Simulation summary

ZnGeO3 in R32, keeping the NiGeO3 lattice by r²SCAN -> mean NN distance 1.905 Å, average distance from the Zn site to its 6 nearest neighbors 2.091 Å
Fe7Nb2 in C2/m, keeping the Hf2Fe7 lattice by GGA-PBEsol -> mean NN distance 2.454 Å, average distance from the Nb site to its 16 nearest neighbors 2.853 Å
NiAs-type MgTe in P63/mmc, (11-20) surface, 8.4 Å film by HSE -> mean NN distance 2.864 Å, film thickness measured between the outermost atomic centers 8.194 Å, shortest interatomic distance 2.862 Å
Ni2GeO4 in Fd-3m, under uniaxial strain of +3% in the [110] direction, other dimensions fixed by HSE -> mean NN distance 1.868 Å, shortest center-to-vertex distance in the Ge coordination polyhedron 1.785 Å, maximum first-shell bond length around germanium 1.791 Å
IrScO4(0 1 0) in P21/c, d_slab = 7.6 Å by r²SCAN -> mean NN distance 1.911 Å, film thickness measured between the outermost atomic centers 7.105 Å, shortest interatomic distance 1.802 Å
Pb4CdS5 in R-3m, on the lattice of Pb4CdSe5 by GGA-PBEsol -> mean NN distance 2.984 Å, average distance from the S site to its 6 nearest neighbors 3.005 Å
Ta2C in I4/mcm, keeping the Mn2C lattice by GGA-PBEsol -> mean NN distance 2.082 Å, average distance from the Ta site to its 4 nearest neighbors 2.082 Å
Al5Rh4Ti in P4/mmm, -2.25% biaxial strain parallel to (001), zero out-of-plane strain by r²SCAN -> mean NN distance 2.557 Å, shortest center-to-vertex distance in the Al coordination polyhedron 2.526 Å, maximum first-shell bond length around aluminum 3.007 Å
Ni4Co3Hf2 in C2/m, -2.4% biaxial strain parallel to (010), zero out-of-plane strain by r²SCAN -> mean NN distance 2.376 Å, shortest center-to-vertex distance in the Ni coordination polyhedron 2.327 Å, maximum first-shell bond length around nickel 2.744 Å
ordered In0.875Ga0.125Se in Cm, ultrathin sheet, 1L by r2SCAN+D3(BJ) -> mean NN distance 2.595 Å, thickness d from the bottommost to the topmost atom 5.453 Å, unit-cell parameter a 7.968 Å
GaTi2C(11-20) in R-3m, d_slab = 7.6 Å by r²SCAN -> mean NN distance 2.214 Å, film thickness measured between the outermost atomic centers 6.035 Å, shortest interatomic distance 2.019 Å
Rh8Ru, slab cut parallel to the (100) plane, thickness ≈ 8 Å, indexed as {110} in the underlying cubic cell, Au substituted for the outermost Rh by GGA-PBEsol -> mean NN distance 2.627 Å, thickness d from the bottommost to the topmost atom 7.013 Å, shortest interatomic distance between a substituted site and the remainder of the film 2.762 Å
alpha-GeTe, +1% biaxial strain parallel to (0001), zero out-of-plane strain by r²SCAN -> mean NN distance 2.829 Å, shortest center-to-vertex distance in the Te coordination polyhedron 2.829 Å, maximum first-shell bond length around tellurium 3.326 Å
NiAgIn2 in P21/m, on the lattice of NiAgSn2 by GGA-PBEsol -> mean NN distance 2.676 Å, average distance from the In site to its 12 nearest neighbors 3.032 Å
Mg2Cd5Te7 in R3m, +2.25% biaxial strain in the (0001) plane, other dimensions held by HSE -> mean NN distance 2.856 Å, shortest center-to-vertex distance in the Cd coordination polyhedron 2.868 Å, maximum first-shell bond length around cadmium 2.884 Å
Hf4InC2Sb, (11-20) film, about 8 Å thick (on the ordered crystal's own axes), with As for the outermost Sb by GGA-PBEsol -> mean NN distance 2.367 Å, thickness d from the bottommost to the topmost atom 7.218 Å, shortest interatomic distance between a substituted site and the remainder of the film 2.743 Å